DFT results

| Crystal | Space group | Case | Method | Remark | Result | experimental value |
|---|---|---|---|---|---|---|
| Cu₂Be₂GeO₅ | P2/c | - | r²SCAN | - | net magnetic moment μ 0.00 μ_B/atom | - |
| zinc aluminate spinel | - | uniaxially strained by -0.75% along [111] | r²SCAN | - | a-axis length 8.068 Å; crystallographic density Dx 4.638 g/cc; average nearest-neighbor distance ⟨dNN⟩ 1.913 Å; shortest Zn–X distance (X in the first shell) 1.939 Å; largest Zn–ligand distance in the first coordination shell 1.945 Å; ⟨ε⊥⟩ 0.165 % | unstrained ZnAl2O4 (gahnite, Fd-3m): density 4.55 g/cm³ (specific gravity of mineral); unstrained ZnAl2O4 (spinel, Fd-3m): a = 8.086 Å (X-ray diffraction) |
| amorphous HfO₂-La₂O₃-MgO (20.9 mol% MgO and 16.3 mol% La₂O₃, balance HfO₂) | - | - | r²SCAN | a learned potential made the glass | static relative permittivity εr 20.032 | - |
| Li₄SeO₅ | C2/c | substitutional copper impurity at the lithium site, 8f lattice site located at 0.11, 0.17, 0.44 | r2SCAN with HSE06 band edges | - | charge-state transition level (2+/+) under the CBM 4.01 eV; charge-state transition level (+/0) referenced to the VBM 2.51 eV; charge-state transition level (+/0) under the CBM 2.30 eV; charge-state transition level (0/2-) referenced to the VBM 4.23 eV; charge-state transition level (0/2-) under the CBM 0.58 eV | - |
| Na₂AgAsSe₄ | I4̄ | in the unit cell of Na₂AgAsS₄ | HSE06 | - | theoretical band-gap energy 1.20 eV | - |
| InTa0.9Nb0.1O4 | P2/c | random alloy | r²SCAN | - | mixing energy 0.0 meV atom⁻¹; mixing enthalpy interaction parameter -0.002 eV per shared site; crystallographic density Dx 8.03 g/cc; relative volume of mixing ΔV_mix/V_Vegard 0.0 % | - |
| crystalline Mg3Zr on amorphous Al2O3 with 7 O/nm² between them | - | - | r²SCAN | a learned potential made the glass; this method failed its lab check | effective work function 3.343 eV | - |
| TaV2O6 | Amm2 | O 1s core level | HSE06 | - | EB referred to the valence-band maximum (VBM) 528.33 eV | - |
| Cs₆Au₂I₃Cl | C2/m | - | r2SCAN+rVV10 | - | Cl 3p orbital occupancy per atom 5.8; centre of gravity of the occupied Cl 3p states with respect to the top of the valence band -1.66 eV | - |
| calcium tetraboride | P4/mbm | - | r²SCAN | - | elastic modulus c11 384 GPa; elastic modulus c12 66.2 GPa; elastic modulus c13 18.0 GPa; elastic modulus c33 370 GPa; elastic modulus c44 86.5 GPa; elastic modulus c66 120 GPa | - |
| Ti₃Zn₂In intermetallic | P4/mmm | - | r²SCAN | - | ε″ (interband, 3 eV) 14; ε″ (interband, 5 eV) 9.5 | - |
| Bi₃AsSe₂ | C2/c | neutral bismuth-site vacancy (site 2 of 2), supercell size: 36 atoms, reference: pure elements | optB86b-vdW | doubtful: it includes the strain energy of another functional's geometry | ΔEf 0.11 eV | - |
| wurtzite zinc telluride | P6₃mc | interstitial zinc, in the growth limit that most favours this defect | r2SCAN+rVV10 with HSE06 band edges | - | defect formation enthalpy with the Fermi energy at midgap 2.11 eV | - |
| amorphous Ga₀.₉₄Hf₀.₀₆O₁.₅₃ | - | - | r2SCAN+rVV10 | a learned potential made the glass; this method failed its lab check; its conductivities tend to be low | thermal conductivity (Allen-Feldman, 100 K) 0.479 W m-1 K-1; thermal conductivity (Allen-Feldman, 150 K) 0.650 W m-1 K-1; thermal conductivity (Allen-Feldman, 200 K) 0.765 W m-1 K-1; thermal conductivity (Allen-Feldman, 250 K) 0.846 W m-1 K-1; thermal conductivity (Allen-Feldman, 400 K) 0.974 W m-1 K-1; thermal conductivity (Allen-Feldman, 500 K) 1.01 W m-1 K-1 | - |
| La₂InF₂ (lanthanum indium fluoride) | I4/mmm | - | r²SCAN | - | ε″ (interband, 3 eV) 9.1; ε″ (interband, 5 eV) 5.8 | - |
| Ba5Ge2N6 | C2/c | - | r²SCAN | - | me* (DOS) 0.39 m₀; electron effective density of states (Nc) at 300 K 6.2e+18 cm^-3; energy distance from the lowest conduction band to the next 0.51 eV; hole eff. mass 4.3 m₀; mh* (DOS) 9.5 m₀; valence-band effective DOS at 300 K 7.4e+20 cm^-3 | - |